At the r²SCAN level, L12 CrPt3 (Pm-3m) shows a local spin moment on Cr of 3.14 μ_B and a local spin moment on Pt of 0.05 μ_B. As measured, it has an ordered moment of 2.22 μB (for Cr, 300 K, ordered alloy) and an ordered moment of 0.27 μB (Cu3Au (L1_2) type, for Pt, 298 K, antiparallel to Cr moment, neutron diffraction).
At the HSE level, the CaCu2O3(110) surface (Pmmn) (top layer half a plane of O, then Cu, O and Ca, from the bulk band edges) shows a CBM depth below vacuum of 3.19 eV.
According to OFR2, I substituting for Se (site 2 of 3) in Ga8Te4Se3S (P1) (1 in 6) (remark: doubtful: it includes the strain energy of another functional's geometry) has a substitution energy of 1.20 eV.
According to r²SCAN, the neutral Mo vacancy (V_Mo) in Ti8Mo2Ir (C2/m) (Mo-rich) (remark: ends as Ti on Mo's site beside a vacancy of Ti) has a formation energy before relaxation of 3.43 eV and a change in total magnetization of 0.0 μ_B.